| Formula | Symmetry | Theory | Compression modulus [GPa] |
|---|---|---|---|
| Mg14FeVO16 | P4/mmm | r2SCAN+U | 169 |